PBE gives NaCr2O4 [C2/m] a largest atomic moment of 1.95 μB, a magnetisation of 0.00 T, a size of the spin polarisation at Fermi level of 0.0 % and a lead of parallel spins over the best other order of -20 meV per magnetic atom.
When FeF2 (P42/mnm) is measured, the ordered moment is 4 μB (for Fe, 23 K). When FeF2 (amorphous) is measured, the saturation moment per atom is 1.3 μB (film, approximate; saturated at high field, below 21 K, magnetization). PBE predicts that FeF$_{2}$ [No. 8] has a largest atomic moment of 3.46 μB, a magnetisation of 0.00 T and a lead of parallel spins over the best other order of -3 meV per magnetic atom.